Calculations on tetragonal TiIr (-0.8% uniaxial deformation along [001]) with HSE06 hybrid DFT yield an electronic density of states near the Fermi level (within about 0.2 eV) of 0.593 states/eV per atom, a ⟨v_F⟩ of 5.673 10⁵ m/s and a stress along the uniaxial loading direction (positive for tension) of -1.997 GPa.
With r2SCAN meta-GGA, we obtain for monoclinic BiInO₄ (P2/c, No. 13) a mean atomic volume of 13.1 A^3/atom.
Calculations on Cs2MgHF3 (Immm) with r2SCAN meta-GGA yield a hole eff. mass (b direction) of 1.6 m_e, a hole mass along the a-axis of 2.3 m_e and a hole effective mass along [001] of 34 m_e.
With r2SCAN meta-GGA, we obtain for orthorhombic Ba₈AgAu₂N (Cmmm, No. 65) a mean atomic volume of 44.6 A^3/atom.
Calculations on orthorhombic YZn₄Ga₂ (Cmmm, No. 65) (under an applied pressure of 5 GPa) with PET-OMat-S (machine-learned potential) yield a B_0 of 98 GPa.
With GW (G0W0@r2SCAN), we obtain for hexagonal BTe₃O₃F₁₅ (P6₃/m, No. 176) (biaxially strained by +3% in the (0001) plane) a calculated band gap E_g of 9.14 eV.
Calculations on triclinic C₉H₆DyN₃O₇ (P1̄, No. 2) with r2SCAN+rVV10 shifted to the HSE06 gap yield a refractive index n at 9° from [100] (λ = 589 nm) of 1.63, a n (λ = 589 nm, E at 40° to c) of 1.93 and a n(589 nm) at 31° from the b axis of 2.03.
Calculations on monoclinic Na₃NpPu₂Se₆ (C2/m, No. 12) with r2SCAN+rVV10 yield a Np-site μ_spin magnitude (incl. SOC) of 3.55 μB, a Pu-site μ_spin magnitude (incl. SOC) of 4.68 μB and a net spin magnetic moment including spin–orbit interaction of 13.59 μB per formula unit.
Calculations on cubic Fr₂KScCl₆ (Fm3̄m, No. 225) with r2SCAN+SOC yield a VB spin splitting of 0.00 meV, a spin-splitting parameter α of the valence band of 0.00 eV Å, a conduction-electron spin splitting of 0.00 meV and a k-linear conduction-band spin-splitting coefficient of 0.00 eV Å.
With r2SCAN meta-GGA, we obtain for tetragonal ScGa₂AlN₄ (I4̄, No. 82) an elastic stiffness coefficient c13 of 153.5 GPa, an elastic stiffness coefficient c33 of 244.1 GPa, an elastic stiffness coefficient c44 of 116.6 GPa, a VRH Poisson's ratio of 0.308, a longitudinal acoustic velocity (polycrystalline average) of 7.898 km s⁻¹ and a speed of sound (shear waves, polycrystal) of 4.159 km s⁻¹.
Calculations on InGaZrBr6 (P-31c) with r2SCAN+rVV10 yield a mean atomic volume of 34.1 A^3/atom.
With r2SCAN+SOC, we obtain for AgCdAlTe3 (Cm) (remark: The undoped crystal's own electrons and holes change the coefficient by 10 μV/K or more up to 10¹⁸ per cm³ at 900 K, and the second set's often at heavier doping and lower temperature too. Those values hang on the gap, and on giving electrons and holes the same relaxation time. r2SCAN usually makes a gap too narrow. HSE06 gives these bands a gap of 1.22 eV) an intrinsic Seebeck coefficient at 600 K of -377 μV/K and an intrinsic Seebeck coefficient at 900 K of -250 μV/K.
Calculations on rhombohedral Ga₂Al₃N₅ (R3m, No. 160) (under an applied pressure of 4 GPa) with r2SCAN meta-GGA (remark: without LO-TO splitting) yield a top zone-centre optical mode of 871 1/cm.
With r2SCAN+rVV10 with HSE06 band edges, we obtain for a Cr-for-As substitution in orthorhombic As₂SO₆ (P2₁2₁2, No. 18) (growth conditions most conducive to defect formation) a formation energy in the -3 charge state with the Fermi level at the valence band maximum of 15.05 eV.
With r2SCAN+rVV10, we obtain for amorphous ZnO/In₂O₃-doped SnO₂ (14.5 mol% ZnO and 3.6 mol% In₂O₃) (remark: a learned potential made the glass) a dens. of 6.553 g/cm^3, a Young's modulus of elasticity of 118.500 GPa, an avg. CN of cations of 5.711, a mean bond length of 2.066 Å and an energy of formation ΔE_f of -1.732 eV atom⁻¹.
Calculations on rhombohedral InGa₃BSb₅ (R3m, No. 160) with DFT-LDA yield a formation energy from the elements of 0.09 eV atom⁻¹.